First-principles data

Within r²SCAN, CsLiZnS2 in I-4m2 is found to have a magnitude of e²qQ/h at the Li site of 0.020 MHz, a highest Li NQR frequency of 0.010 MHz, a Zn-site V_zz of 2.56 ×10²¹ V/m², a zinc electric field gradient (EFG) asymmetry parameter of 0.00, a magnitude of e²qQ/h at the Zn site of 7.55 MHz and a highest Zn NQR frequency of 2.27 MHz.